Computed values

BaAl4S7 (C2/c) by DFT-r2SCAN -> d_avg (S site to first-shell neighbours) 2.254 angstrom